First-principles data

Crystal & Symmetry & Functional & Result \\
\hline
potassium nickel fluoride (KNi2F7) & Imma & r²SCAN+U & unit cell volume (Z = 4) 534.4 Å³; volume per atom 13.36 Å³ \\
Ti-Cu-Al compound Ti2CuAl3 & Cm & MACE-MPA-0 (machine-learned potential) & unit cell volume 183.4 Å³; number of formula units Z 2 \\
potassium sodium oxide (KNaO) & P4/nmm & r²SCAN+rVV10 & unit cell volume (Z = 2) 95.46 Å³ \\
GaB3N2P2 & Amm2 & PET-OMAD-S (machine-learned potential) & unit cell volume 165.8 Å³; number of formula units Z 2 \\
kesterite copper zinc germanium sulfide & I-4 & DFT (r2SCAN) & unit cell volume (Z = 2) 296.3 Å³ \\
Ru-Pd-Zn compound RuPd4Zn5 & P4/mmm & DFT (PBEsol) & unit cell volume 136.0 Å³; number of atoms in the cell 10 \\
PbZn3TeSSe2 & Cm & PET-OMat-S (machine-learned potential) & unit cell volume (Z = 2) 428.9 Å³; volume per atom 26.81 Å³ \\
SrMgF4 & Cmc21 & DFT (r2SCAN) & unit cell volume (24 atoms) 318.5 Å³ \\
ordered Sr0.5Ca0.5Al2PtPb & Amm2 & r²SCAN+SOC & unit cell volume 444.9 Å³; number of atoms in the cell 20 \\
rubidium bismuth sulfide (RbBiS2) & R-3m & DFT (r2SCAN) & unit cell volume (hexagonal axes) 346.2 Å³; number of atoms in the cell 12 \\
ZnSc2GeN4 & Pm & optB86b-vdW & unit cell volume (Z = 1) 105.2 Å³ \\
La-Zn-In-Al compound LaZn2InAl & I-4m2 & DFT (r2SCAN) & unit cell volume (10 atoms) 211.4 Å³ \\